Crystal & Symmetry & Theory & Result \\
\hline
MnMoTeO6 & P21212, #18 & r2SCAN+U+rVV10 and HSE06 & C44 17.7 GPa; C55 24.0 GPa; C66 48.1 GPa \\
Sr2SmSbO6 & P21/c, #14 & r²SCAN & C11 223 GPa; C12 117 GPa; C13 83.3 GPa; C22 230 GPa; C23 76.8 GPa; C33 259 GPa \\